When MnSnO4 (manganese tin oxide) (#119) is calculated with r2SCAN+U, the electronic density of states at the Fermi level N(E_F) is 0.017 per eV per atom.
We ran DFT (r2SCAN) on the Sc-Co-Au compound Sc4Co2Au (#166) and found that its electronic density of states at the Fermi level N(E_F) is 0.50 per eV per atom.
We ran DFT (r2SCAN) on the Eu-Pb compound EuPb (#123) and found that its electronic density of states at the Fermi level N(E_F) is 0.42 per eV per atom.
We ran DFT (r2SCAN) on the Co-Ni-Pd compound CoNiPd6 (#123) and found that its electronic density of states at the Fermi level N(E_F) is 1.14 per eV per atom.
When AgGe5Te6 (#12) is calculated with r2SCAN+rVV10, the electronic density of states at the Fermi level N(E_F) is 0.42 per eV per atom.
When Co2PtSi4 (cobalt platinum silicide) (#166) is calculated with DFT (r2SCAN), the electronic density of states at the Fermi level N(E_F) is 0.42 per eV per atom.
We ran DFT (r2SCAN) on the Co-Ni compound CoNi (#187) and found that its electronic density of states at the Fermi level N(E_F) is 0.92 per eV per atom.
When the Ca-Ru compound Ca3Ru (#62) is calculated with DFT (r2SCAN), the electronic density of states at the Fermi level N(E_F) is 0.58 per eV per atom.
When CrV2Te4 (Cm) is calculated with DFT (r2SCAN), the electronic density of states at the Fermi level N(E_F) is 0.35 per eV per atom.
We ran DFT (r2SCAN) on Pt11In5 (P2/m) and found that its electronic density of states at the Fermi level N(E_F) is 0.44 per eV per atom.
When the Ti-Mn compound Ti3Mn (#63) is calculated with DFT (r2SCAN), the electronic density of states at the Fermi level N(E_F) is 0.78 per eV per atom.
We ran DFT (r2SCAN) on Y4GaSe2S (#10) and found that its electronic density of states at the Fermi level N(E_F) is 0.39 per eV per atom.